According to DFT-HSE06, Na₂AgBiBr₆ (R3) has a calculated direct band gap of 3.77 eV.
At the DFT-r2SCAN level, B2 RuAl (Pm-3m) (+2.4% biaxial strain in the (001) plane) (remark: without LO-TO splitting) shows a highest-frequency Γ mode without LO–TO splitting of 308 cm^-1.
According to DFT-r2SCAN, Rb₂Li₂SnO₄ (P1̄) has a volume of 16.3 Å³/atom.
At the r²SCAN+U level, V₂MoO₆ (P4₂/mnm) shows a site magnetic moment (max.) of 1.13 μB, a Js of 0.50 T, a magnitude of the spin polarization at the Fermi level of 100 % and an E(lowest non-FM order) − E(FM) of 15 meV per magnetic atom.
At the r²SCAN+rVV10 level, AgScS₂ (P3̄m1) shows a frequency of the lowest-lying optical mode of 48 cm^-1, a max. Gamma-point phonon frequency (incl. LO/TO splitting) of 381 cm^-1 and a frequency of Ag vibrating in phase with its periodic images of 66 cm^-1.
At the r²SCAN, from the optical spectrum level, BaGe₄ (I4/mmm) shows a Drude plasma energy ħω_p of 5.93 eV.
According to DFT-PBEsol, CaGaGeH (P3m1) has a calculated direct gap Eg,dir of 0.806 eV.
At the DFT-PBEsol level, PtCu₂Al (P3̄m1) shows a D(E) averaged from about 0.2 eV below to about 0.2 eV above EF of 0.419 states/eV per atom, a mean Fermi speed of 6.053 10⁵ m/s, an isotropic shear modulus μ (Hill approximation) of 69.42 GPa, an E_VRH of 183.8 GPa, a C11 of 270.9 GPa and a C12 of 134.5 GPa.
At the r²SCAN+rVV10 level, CaAlOsO₅ (C2/c) shows a volumetric mass density of 5.86 g/cm3, a formation energy ΔEcp relative to the most competing phases of 21 meV/atom and an energy of cohesion of 6.04 eV/atom.
At the PW91 level, Rb₂K₂Se₃S₃ (Cm) shows a volume of 32.1 Å³/atom.
According to DFT-r2SCAN, LaYCu₄ (P6/mmm) has a magnetization M of 0.00 Bohr magnetons per atom.
According to r²SCAN+rVV10, averaged at 300 K, ordered Ge₀.₅Si₀.₅As (P6₃/mmc) has a mean hole effective mass mh* of 0.25 m_0.
At the DFT-PBEsol level, greenockite (cadmium sulphide) (biaxially strained by +1.5% in the (0001) plane) shows a lattice parameter a of 4.192 Å, a lattice constant c of 6.624 Å, a volumetric mass density of 4.760 g/cm3, a mean NN distance of 2.539 Å, a shortest center-to-vertex distance in the Cd coordination polyhedron of 2.539 Å and a longest Cd–X distance (X = first-shell neighbor) of 2.541 Å. In experiments on unstrained CdS (P63mc), a = 5.83 Å and the density is 4.82 g/cm³ (300 K).
According to PET-OMAD-S (machine-learned potential), TiAlN₂ (P4/mmm) has a bulk elastic modulus of 226 GPa.
At the r²SCAN+rVV10 level, Ba2InSbSe5 (Cmc21) shows a mean effective mass m* of the heavier charge carrier of 0.68 m_0.
At the SevenNet-0 (machine-learned potential) level, GaSc₆InN₈ (C2/m) shows a frequency of the lowest Γ-point optical mode (negative values denote imaginary frequencies) of 113.7 cm^-1.
According to DFT-r2SCAN, LuZnSi (I41md) has a magnetization M of 0.00 Bohr magnetons per atom.
At the DFT-r2SCAN level, BaIn₂Se₄ (Cccm) shows a volumetric mass density of 5.04 g/cm3, a formation energy ΔEcp relative to the most competing phases of 8 meV/atom and an energy of cohesion of 3.68 eV/atom.
At the DFT-PBE level, InGaO3 (R32) (remark: doubtful: it includes the strain energy of another functional's geometry) shows an E_f of -1.63 eV/atom.
According to r²SCAN+U, NiFeF₆ (P2₁/c) has a volume of 11.5 Å³/atom.
According to DFT (LDA), TiIn₂ (I4/mmm) has a volume of 20.0 Å³/atom.
At the r²SCAN+rVV10 level, LiBaP (P-6m2) shows a volumetric mass density of 3.87 g/cm3, a formation energy ΔEcp relative to the most competing phases of 38 meV/atom and an energy of cohesion of 3.54 eV/atom.
At the DFT-r2SCAN level, Ca₂Pd₃Al (R3̄m) shows a volumetric mass density of 6.26 g/cm3, a formation energy ΔEcp relative to the most competing phases of -31 meV/atom, an energy of cohesion of 4.16 eV/atom and a N(EF) of 0.41 per eV per atom.
According to HSEsol, AlBP₂ (P4̄m2) has a calculated direct gap Eg,dir of 1.373 eV.